r2SCAN+rVV10 with HSE06 band edges gives a H_{i} center in HgCd2S3 (space group No. 9) (at the chemical potential limit most favorable to the defect) a formation energy with Fermi level in mid gap of 1.06 eV.
r2SCAN+rVV10 with HSE06 band edges predicts that a Pb_{Bi} center in smirnite (Bi2O2(TeO3)) (Wyckoff position 4c at (0.38, 0.25, 0.48), growth conditions giving the defect its lowest formation energy) (remark: further charges may be stable) has a formation energy with Fermi level in mid gap of 0.63 eV.
r2SCAN+rVV10 with HSE06 band edges gives an Al_{Te} center in beta-TeO2 (at the chemical potential limit most favorable to the defect) (remark: further charges may be stable) a formation energy with Fermi level in mid gap of 1.88 eV.
r2SCAN with HSE06 band edges gives an In_{Zr} center in HfZrO4 (space group No. 65) (at the chemical potential limit most favorable to the defect) (remark: further charges may be stable) a formation energy with Fermi level in mid gap of -0.17 eV.
r2SCAN+rVV10 with HSE06 band edges predicts that a Sr_{Rb} center in RbTi2Br9 (space group No. 13) (chemical potential limit: equilibrium with host decomposition phases) (remark: further charges may be stable) has a formation energy with Fermi level in mid gap of 0.28 eV.
r2SCAN with HSE06 band edges gives a Zr_{La} center in monoclinic LaVO4 (at the chemical potential limit most favorable to the defect) (remark: further charges may be stable) a formation energy with Fermi level in mid gap of 0.63 eV.
r2SCAN with HSE06 band edges gives Nd on Pd's site in vysotskite (PdS) (space group P42/m) (site 4j at 0.47 0.26 0, in the growth that favours it most) (remark: further charges may be stable) a formation energy with Fermi level in mid gap of 0.83 eV.
r2SCAN+rVV10 with HSE06 band edges predicts that a Se_{Te} center in TiGeTe6 (space group No. 12) (most favourable growth environment for this defect, position 4i, (x, y, z) = (0.37, 0, 0.54)) has a formation energy with Fermi level in mid gap of 0.29 eV.
r2SCAN+rVV10 with HSE06 band edges gives N on Se's site in BiSe2 (space group C2/m) (site 4i at 0.39 0 0.93, in the growth that favours it most) a formation energy with Fermi level in mid gap of 3.62 eV.